Crystal & Space group & Method & Result \\
\hline
orthorhombic LiClO$_4$ (lithium perchlorate) & Pnma, #62 & r2SCAN & volume of the unit cell 283.0 Å³; number of formula units Z 4 \\
tetragonal BaO$_2$Y$_2$ & I4/mmm, #139 & r²SCAN+rVV10 & volume of the unit cell 287.5 Å³; number of formula units Z 2 \\
orthorhombic AsNa$_4$PRb$_2$ & Pmm2, #25 & HSE06 & volume of the unit cell 247.2 Å³; number of formula units Z 1 \\
tetragonal CaMgSi$_7$Sr & P-4m2, #115 & r2SCAN & volume of the unit cell (20 atoms) 397.3 Å³ \\
orthorhombic BaSnZn & Cmcm, #63 & PBEsol & volume of the unit cell (12 atoms) 365.1 Å³; volume per atom 30.42 Å³ \\
rhombohedral BiSZn$_2$ & R-3m, #166 & r²SCAN+rVV10 & volume of the unit cell (hexagonal axes, 12 atoms) 240.4 Å³ \\
cubic AgCd$_2$Sc & Fm-3m, #225 & SevenNet-l3i5 (machine-learned potential) & volume of the unit cell (Z = 4) 325.4 Å³ \\
monoclinic In$_3$SbSe$_3$ & Pm, #6 & r²SCAN+rVV10 & volume of the unit cell 223.4 Å³; number of formula units Z 1 \\
monoclinic LuO$_7$Si$_2$Y & C2/m, #12 & PBEsol & volume of the unit cell (Z = 4) 561.1 Å³; volume per atom 12.75 Å³ \\
PdAl2 & Fm-3m & r2SCAN & volume of the unit cell 205.6 Å³; number of formula units Z 4 \\
rhombohedral BrCs$_2$I & R-3m, #166 & r²SCAN+rVV10 & volume of the unit cell (hexagonal axes) 618.5 Å³; number of atoms in the cell 12; volume per atom 51.54 Å³ \\
rock-salt zirconium monocarbide & Fm-3m, #225 & PET-MAD (a learned potential that was trained on r²SCAN), at its own relaxed structure and not DFT's & volume of the unit cell (8 atoms) 105.4 Å³; volume per atom 13.18 Å³ \\
trigonal Nb$_3$Sn$_2$V$_4$ & P-3m1, #164 & r2SCAN & volume of the unit cell (9 atoms) 151.8 Å³; volume per atom 16.87 Å³ \\
TaNbW6 & P4/mmm & HSE06 & volume of the unit cell 129.7 Å³; number of formula units Z 1 \\
δ′-dititanium nitride & - & PBEsol & volume of the unit cell (Z = 4) 148.1 Å³ \\
tetragonal CaIr$_2$Si$_2$ & P4/nmm, #129 & r2SCAN & volume of the unit cell 167.3 Å³; number of formula units Z 2 \\
rhombohedral CdK$_4$P$_2$ & R-3m, #166 & PET-OMat-S (machine-learned potential) & volume of the unit cell (hexagonal axes, Z = 3) 773.7 Å³ \\
B2 CdSc & Pm-3m, #221 & AM05 & volume of the unit cell 42.22 Å³; number of atoms in the cell 2; volume per atom 21.11 Å³ \\
cubic MgYZn$_2$ & Fm-3m, #225 & r2SCAN & volume of the unit cell (16 atoms) 312.5 Å³ \\
tetragonal AgCIrY$_2$ & P4/mmm, #123 & r2SCAN & volume of the unit cell (5 atoms) 96.85 Å³ \\
rhombohedral Al$_2$C$_3$Ti$_5$ & R-3m, #166 & PET-OMat-S (machine-learned potential) & volume of the unit cell (hexagonal axes) 397.9 Å³; number of atoms in the cell 30 \\
triclinic F$_3$NaPd & P-1, #2 & HSE06 & volume of the unit cell 288.0 Å³; number of formula units Z 4 \\
trigonal BiScO$_3$ (bismuth scandium oxide) & P3m1, #156 & SevenNet-l3i5+D3(BJ) (machine-learned potential) & volume of the unit cell 66.61 Å³; number of formula units Z 1 \\
tetragonal BaGa$_3$Sn & I4mm, #107 & r²SCAN+rVV10 & volume of the unit cell 245.0 Å³; number of atoms in the cell 10 \\
monoclinic BiCdI & P2$_1$/m, #11 & r²SCAN+rVV10 & volume of the unit cell (6 atoms) 214.0 Å³ \\
rhombohedral Ag$_2$Cl$_6$GePb & R3, #146 & r²SCAN+rVV10+SOC & volume of the unit cell (hexagonal axes) 791.3 Å³; number of atoms in the cell 30 \\
orthorhombic C$_3$Si$_2$ & Imm2, #44 & PBEsol & volume of the unit cell 189.0 Å³; number of atoms in the cell 20 \\
tetragonal AsTiZr & I4/mmm, #139 & r²SCAN+SOC & volume of the unit cell 212.3 Å³; number of atoms in the cell 12 \\
rock-salt SrO & Fm-3m & SG4 & volume of the unit cell 135.8 Å³; number of atoms in the cell 8 \\
OsSb2 & Pnnm & r2SCAN & volume of the unit cell (Z = 2) 130.0 Å³; volume per atom 21.67 Å³ \\
spinel CdCr2S4 & Fd-3m & r²SCAN0 & volume of the unit cell 1084 Å³; number of formula units Z 8 \\
tetragonal Al$_2$BeN$_4$Si & I-42m, #121 & MS1 & volume of the unit cell 151.0 Å³; number of formula units Z 2; volume per atom 9.438 Å³ \\